orthorhombic Sr3In4Pb (space group Cmcm)
functional: HSE06+SOC
undoped Seebeck coefficient (c, 300 K): -20 μV/K
undoped Seebeck coefficient (c, 600 K): -29 μV/K
undoped Seebeck coefficient (c, 900 K): -20 μV/K

monoclinic SnSeS4 (space group P2/m)
functional: rVV10
lowest optical phonon at the zone centre (negative if imaginary): -47.84 cm⁻¹

monoclinic TcOsSb4 (space group P2/m), double counting: fixed, kelvin: 300
functional: PBEsol+DMFT at 300 K with a fixed double counting
magnetic ions' share of the states at the poorer edge of the gap by DMFT, taken as 0 if there is no gap or a wide band sets it: 0.00 %

triclinic Au8In2Bi (space group P-1), (100)-plane biaxial strain: +1.6%
functional: HSE06
calculated band gap: 0.00 eV

Pm-3m NbRh3(111) on P6/mmm FeSn(0001)
functional: r2SCAN+rVV10
work of separation: 4.54 J/m²
shortest distance across: 2.62 Å
contact potential: 0.45 eV

Cmcm DyCl3(001) on Cmcm MgTi2O5(001), fit 2
functional: r2SCAN+rVV10 with HSE06 band edges
remark: 4f levels left out
valence offset (film less substrate): -2.38 eV
conduction offset (film less substrate): -2.05 eV

Sr2PaO4 (space group Pbam)
functional: r2SCAN
hole mass (along c): 30 m_e
hole mass (along a): 38 m_e

tetragonal Cs2US4 (space group I4/mmm)
functional: r2SCAN+SOC
valence spin splitting: 0.00 meV
valence spin splitting coefficient α: 0.00 eV Å
conduction spin splitting: 0.00 meV
conduction spin splitting coefficient α: 0.00 eV Å